1. orthoferrosilite (FeSiO₃): r2SCAN+U total spin moment 0.00 μB per formula unit
2. InAgTeS (No. 24): r2SCAN+rVV10 total spin moment 0.00 μB per formula unit
3. TaCrCuO₄ (No. 91): PBE+U total spin moment 0.00 μB per formula unit
4. NiMo₂NbB₃ (No. 63): r2SCAN+rVV10 total spin moment 0.00 μB per formula unit